Computed values

| Crystal | Space group | Theory | Result |
|---|---|---|---|
| IrO2 | P42/mnm | r²SCAN | unit cell volume 63.66 Å³; number of formula units Z 2 |
| Sc4ZnAl3 | R-3m, no. 166 | r²SCAN | unit cell volume (hexagonal axes, 24 atoms) 457.0 Å³ |
| Ba4SSe3 | Pmmm, no. 47 | r²SCAN | unit cell volume (8 atoms) 286.6 Å³ |
| HfRhIn5 | P4/mmm, no. 123 | r²SCAN | unit cell volume (Z = 1) 150.7 Å³; volume per atom 21.53 Å³ |
| Mg2CdZnTeSe3 | Pmm2, no. 25 | r²SCAN | unit cell volume 220.8 Å³; number of formula units Z 1 |
| InHf3Bi5 | P6/mmm | PBEsol | unit cell volume 269.1 Å³; number of formula units Z 1 |
| wurtzite aluminum antimonide | - | MACE-MPA-0 (machine-learned potential) | unit cell volume (4 atoms) 119.8 Å³ |
| strontium copper oxychloride (Sr2CuO2Cl2) | I4/mmm, no. 139 | revPBE+D3 | unit cell volume 244.9 Å³; number of atoms in the cell 14 |
| NiGa2Sb3 | P3m1, no. 156 | r2SCAN+rVV10 | unit cell volume (Z = 12) 1656 Å³ |
| Sc4Co7Ge6 | Im-3m, no. 229 | r²SCAN | unit cell volume (Z = 2) 471.7 Å³ |
| KCr2SnO8 | P1, no. 1 | r2SCAN+U | unit cell volume 182.3 Å³; number of atoms in the cell 12; volume per atom 15.19 Å³ |
| Cu3Sn | Pmmn, no. 59 | optB88-vdW | unit cell volume (8 atoms) 117.9 Å³ |